Within GW (G0W0 from r2SCAN), CrZnF$_6$ (R$\bar{3}$, rhombohedral) is found to have a distance between the two spins' valence tops of 2.06 eV, a distance between the two spins' conduction bottoms of 1.34 eV, a quasiparticle weight at valence top of 0.70 and a quasiparticle weight at conduction bottom of 0.69.